La6In2Ga in P-62m / r2SCAN / volume per atom: 33.4 Å³/atom